DFT results

Compound & Space group & Functional & Remark & Result \\
\hline
HfZrRh & I4mm & r2SCAN meta-GGA & - & elastic stiffness constant C$_{11}$ 219 GPa; elastic stiffness constant C$_{12}$ 125 GPa; elastic stiffness constant C$_{13}$ 114 GPa; elastic stiffness constant C$_{33}$ 195 GPa; elastic stiffness constant C$_{44}$ 69.5 GPa; elastic stiffness constant C$_{66}$ 62.0 GPa \\
ZnZrHfN & Cmcm & r2SCAN meta-GGA & - & crystal density 9.48 g/cm³; E$_{compound}$ − E$_{competing}$ phases 72 meV atom⁻¹; E$_{coh}$ 5.70 eV/atom; total DOS at the Fermi energy 0.42 per eV per atom \\
FeDySi$_3$ & I4mm & r2SCAN meta-GGA & 4f moments left out & magnetic moment 0.00 μB per atom \\
amorphous As32Ge18S50 & - & r2SCAN with HSE06's shift & a learned potential made the glass & index of refraction at 1550 nm 2.530 \\